Cu4P3Se4 (space group P-1), (101) surface, ending in CuSe over P, from the bulk band edges | HSE | surface electron affinity χ: 3.94 eV
Ca4GeN4 (space group P21/c, No. 14), (100) facet, Ca termination above N, from the bulk band edges | r²SCAN | surface electron affinity χ: 1.12 eV